compound	space group	functional	result
Ruddlesden-Popper Sr2TiO4	I4/mmm	r²SCAN	cell volume V 191.3 Å³; number of atoms in the cell 14
AlB2-type BaGa2	-	HSE12s	cell volume V 88.20 Å³; number of formula units Z 1; volume per atom 29.40 Å³
Ge2SiN4	Pm	PET-OMat-S (machine-learned potential)	cell volume V (14 atoms) 167.6 Å³; volume per atom 11.97 Å³
Zn2TiO4	P-3m1	r2SCAN+rVV10	cell volume V 158.1 Å³; number of atoms in the cell 14
Y3Sc4Ni2	P-62m	r²SCAN	cell volume V (Z = 1) 210.2 Å³
Ba3HfSe5	P63/mcm	r²SCAN	cell volume V 527.8 Å³; number of formula units Z 2
vacancy-ordered double perovskite Rb2SnCl6	Fm-3m	DFT-LDA	cell volume V 931.2 Å³; number of formula units Z 4; volume per atom 25.87 Å³
Ti5Zn2	C2/m	r²SCAN	cell volume V (14 atoms) 224.9 Å³
Co2HfSi2	I4/mmm	r²SCAN	cell volume V 130.7 Å³; number of formula units Z 2
Sr2LuAgF8	I4/mmm	MS0	cell volume V 364.3 Å³; number of atoms in the cell 24
NbMo5W2	P-4m2	GGA-PBEsol	cell volume V 127.4 Å³; number of atoms in the cell 8
ZnSiS3	R3c	GGA-PBE	cell volume V (hexagonal axes) 519.8 Å³; number of formula units Z 6
Cd2HgSe3	I-4m2	revPBE	cell volume V 373.3 Å³; number of atoms in the cell 12
Pt5Zn4Ga	P4/mmm	PET-OMat-S (machine-learned potential)	cell volume V 147.3 Å³; number of formula units Z 1; volume per atom 14.73 Å³
CsCl-type YRh	-	MACE-MPA-0 (machine-learned potential)	cell volume V (Z = 1) 40.70 Å³
B2AsN	R3m	rSCAN	cell volume V (hexagonal axes) 233.9 Å³; number of formula units Z 6; volume per atom 9.744 Å³
ScLuO3	P-6m2	r2SCAN+D3(BJ)	cell volume V (5 atoms) 79.09 Å³
Ga3BP4	R3m	GFN1-xTB (tight binding)	cell volume V (hexagonal axes, 24 atoms) 478.9 Å³; volume per atom 19.95 Å³
B32 LiIn	-	AM05	cell volume V (16 atoms) 313.3 Å³; volume per atom 19.58 Å³
RbCdGeAs2	P-1	r²SCAN	cell volume V (Z = 4) 562.8 Å³
GePbC2	P3m1	r2SCAN+rVV10	cell volume V 243.8 Å³; number of atoms in the cell 16
TaNbCN	P3m1	PET-OMAD-S (machine-learned potential)	cell volume V (Z = 1) 53.61 Å³
8H-SiC	P63mc	SevenNet-l3i5 (machine-learned potential)	cell volume V 168.0 Å³; number of atoms in the cell 16
Mg2Fe2OF6	Fd-3m	PBE+U	cell volume V (Z = 8) 1038 Å³